DFT results

hybrid DFT (HSE06) run on HgAlN3O6 (space group R3) finished: unit cell volume (hexagonal axes) = 733.2 Å³, number of atoms in the cell = 33
r2SCAN+rVV10 run on orthorhombic Cd2SnO4 finished: volume of the unit cell = 175.7 Å³, number of atoms in the cell = 14, volume per atom = 12.55 Å³
PET-MAD-S 1.6 (machine-learned potential) run on Ca2AgGa (space group Amm2, #38) finished: volume of the conventional unit cell = 215.4 Å³, number of formula units Z = 2, volume per atom = 26.92 Å³
DFT (r2SCAN) run on Ti4Nb3Al9 (space group P4/mmm, #123) finished: unit cell volume (Z = 1) = 259.0 Å³
r2SCAN+rVV10 run on TlSnTe2 (space group R-3m) finished: unit cell volume (hexagonal axes, 12 atoms) = 385.9 Å³
PET-OMat-S (machine-learned potential) run on IrNiSi (space group F-43m, #216) finished: volume of the unit cell (Z = 4) = 165.3 Å³
hybrid DFT (HSE06) run on LiMgVO4 (space group Cmcm, #63) finished: unit cell volume (28 atoms) = 299.6 Å³
DFT (PBEsol) run on BeAl2Te2Se2 (space group P1, #1) finished: unit cell volume = 174.8 Å³, number of formula units Z = 1
r2SCAN+rVV10 run on Hg2AsF6 (space group C2/m, #12) finished: unit cell volume = 284.2 Å³, number of formula units Z = 2, volume per atom = 15.79 Å³
MS-PBEl run on Ir3Al5 (space group P2/m, #10) finished: volume of the conventional unit cell (Z = 1) = 125.7 Å³, volume per atom = 15.72 Å³
DFT (r2SCAN) run on Er2Rh3Ge (space group R-3m, #166) finished: volume of the conventional unit cell (hexagonal axes, Z = 3) = 310.5 Å³, volume per atom = 17.25 Å³
PBE+U run on AgPtFeF6 (space group P-31c, #163) finished: cell volume V (18 atoms) = 255.2 Å³